Formula; Symmetry; System; Theory; Remark; Result
Y2Ag2HfZrS8; C2/m; -; SCAN+rVV10; -; energy of formation -1.71 eV/atom
Tl2Zn3Se4; Pmc21; -; r²SCAN; -; net moment 0.00 μB/atom
K5CuSb2; R-3m; Zn incorporated on the Cu sublattice, on 1 of 4 sublattice sites; r²SCAN; doubtful; substitution energy 0.54 eV
YPt2In; P6_3/mmc; -; r²SCAN; -; states at the Fermi level 0.56 per eV per atom
Ga2Al2Sb2O9; Pbam; at a temperature of 300 K; r²SCAN; -; median speed (heat carriers) 3.2 km/s
La3CO2; Immm; -; r²SCAN; -; "elastic constant (C11) 211 GPa; elastic constant (C12) 66.4 GPa; elastic constant (C13) 88.3 GPa; elastic constant (C22) 220 GPa; elastic constant (C23) 61.0 GPa; elastic constant (C33) 192 GPa"
MgHgO2; R-3m; Li incorporated on the Hg sublattice; r2SCAN with HSE06 band edges; further charges may be stable; emission width at 300 K (electron capture at charge 0) 0.48 eV
Al4GaP2As3; Cm; -; r²SCAN; -; theoretical band gap 1.64 eV
(H3O)(HF)3F; P-1; -; r2SCAN+rVV10 shifted to the HSE06 gap; -; "refractive index at 589 nm (at 38° from b) 1.31; refractive index at 589 nm (at 52° from b) 1.35; refractive index at 589 nm (at 31° from c) 1.40"
CuGa2S4; P-42m; -; r²SCAN; -; "plasma frequency 2.04 eV; rms Fermi velocity 2.68 ×10⁵ m/s; resistivity times mean free path 34.5 ×10⁻¹⁶ Ω m²; lowest plasma frequency 0.91 eV; highest plasma frequency 2.42 eV; resistivity times mean free path along best axis 24.9 ×10⁻¹⁶ Ω m²"
HfTiMoCu; P4mm; -; TM; -; "density of states within about 0.2 eV of the Fermi level 0.920 states/eV per atom; mean Fermi velocity 3.504 10⁵ m/s"
BaSn2O2(OH)2; P2_1/m; missing O atom, Wyck. 4f, x/a = 0.15, y/b = 0.5, z/c = 0.72; r2SCAN+rVV10 with HSE06 band edges; further charges may be stable; "zero phonon line (electron capture at charge +1) 1.51 eV; relaxation energy (electron capture at charge +1) 0.46 eV; mean phonon energy (electron capture at charge +1) 54 meV; classical barrier to nonradiative capture (electron capture at charge +1) 0.60 eV; emission peak if radiative (electron capture at charge +1) 1.05 eV; emission width at 300 K (electron capture at charge +1) 0.42 eV"
Ti6C2O3N; C2/m; -; r²SCAN; -; elastic constant (C46) 14.0 GPa
HgAtF; P-1; -; HSE06; -; theoretical band gap 1.29 eV
Ba2NiCuN; P4/mmm; -; r²SCAN; -; bulk modulus 58 GPa
amorphous Ge44Si13S30Te13; -; -; r2SCAN+rVV10; a learned potential made the glass; "density 3.950 g/cm³; Young's modulus 37.437 GPa; mean coordination 3.157; mean bond length 2.411 Å; formation energy -0.149 eV/atom"
Mg4InGaSb2N8; Pm; -; r²SCAN; doubtful: two programs disagree under PBEsol; energy of formation -0.49 eV/atom
SrZn2Ga6; P4/mmm; -; r²SCAN; -; "quadrupole coupling size (Zn) 11.3 MHz; highest NQR line (Zn) 3.39 MHz"
CaTiO3; Imma; holes; HSE06 + SOC; -; "highest power factor over relaxation time (300 K) 13 ×10¹⁰ W/(m K² s); highest power factor over relaxation time (600 K) 39 ×10¹⁰ W/(m K² s); highest power factor over relaxation time (900 K) 62 ×10¹⁰ W/(m K² s)"
Ho2UN4; Pbam; -; r²SCAN; -; volume 13.9 Å³/atom
Ti3ZrBi2P2; P-3m1; P3m1 ordering, 4% unlike pairs; PET-OMat-S (machine-learned potential); -; "shear modulus (Hill average) 53.13 GPa; Young's modulus (Hill average) 135.7 GPa; highest zone-centre vibration of the computed cell 395.5 cm⁻¹; Poisson's ratio (Hill average) 0.277; longitudinal speed of sound in a polycrystal 4.795 km/s; transverse speed of sound in a polycrystal 2.663 km/s"
PdAu6In2; C2/m; -; OFR2; -; density of states within about 0.2 eV of the Fermi level 0.282 states/eV per atom
Tb4RhCd; F-43m; -; r²SCAN; -; bulk modulus 63 GPa
YPd2Cu2Ag; Imm2; -; r²SCAN; -; "field gradient Vzz (Y) -2.49 ×10²¹ V/m²; field gradient's asymmetry (Y) 0.92; field gradient Vzz (Pd) -11.3 ×10²¹ V/m²; field gradient's asymmetry (Pd) 0.02; quadrupole coupling size (Pd) 181 MHz; highest NQR line (Pd) 54.2 MHz"
Ca3Au4Ga4; Immm; -; r²SCAN; -; "plasma frequency 4.56 eV; rms Fermi velocity 6.75 ×10⁵ m/s; resistivity times mean free path 17.3 ×10⁻¹⁶ Ω m²; lowest plasma frequency 4.28 eV; highest plasma frequency 5.00 eV; resistivity times mean free path along best axis 14.9 ×10⁻¹⁶ Ω m²"
MgTa2S4; Imm2; -; r²SCAN; -; highest polar longitudinal frequency 414 cm-1
MgMnV2O6; Cm; -; r2SCAN+U shifted to the HSE06 gap; -; "refractive index at 589 nm (along b) 2.05; refractive index at 589 nm (nearly perpendicular to the ab plane) 2.38; refractive index at 589 nm (at 6° from a) 2.48"
YCuSnSe2S; Cmcm; holes in the valence band; r2SCAN + SOC; -; "Seebeck coefficient at 600 K (doping 1e+18 per cm³) 674 μV/K; Seebeck coefficient at 600 K (doping 1e+19 per cm³) 477 μV/K; Seebeck coefficient at 600 K (doping 1e+20 per cm³) 292 μV/K; Seebeck coefficient at 600 K (doping 1e+21 per cm³) 138 μV/K"
CoPd6Zn; P4/mmm; -; r²SCAN; -; "magnetisation 0.35 T; spin polarisation at Fermi level -38 %"
Ba2Sr; I4/mmm; -; r²SCAN; -; "interband ε2 (3 eV) 2.6; interband ε2 (5 eV) 1.3"
Ti2CrWMn2; P4mm; 1 + 1 superlattice; PBEsol; -; volume 13.0 Å³/atom
Ba2V5As5; I4/m; double counting: fixed, bands: pbesol, kelvin: 600; PBEsol+DMFT at 600 K with a fixed double counting, paramagnetic; -; "paramagnet's gap by DMFT 0.0 eV; mass enhancement by DMFT 1.81; electronic heat capacity coefficient γ by DMFT, per formula unit 46.7 mJ/(mol K²); paramagnet's largest lasting local moment along one axis by DMFT 0.74 μB; largest instantaneous local moment along one axis by DMFT 2.04 μB"